Simulation summary

Cu2GeSe3 (space group No. 9)
functional: Boltzmann equation in the hybrid HSE06
ratio of the best direction's lattice thermal conductivity to the worst's at 300 K by the Boltzmann equation in HSE06: 1.30
lattice thermal conductivity in its worst direction at 300 K by the Boltzmann equation in HSE06: 2.53 W/(m K)
mean width of the phonons, as a share of their frequency, at 300 K by the Boltzmann equation in HSE06: 4.28 %
mean lattice thermal conductivity in HSE06 at 300 K: 2.91 W/(m K)
measured: Cu2GeSe3 (low-temperature modification): thermal conductivity = 2.4 W/(m K) (sample with excess chalcogen)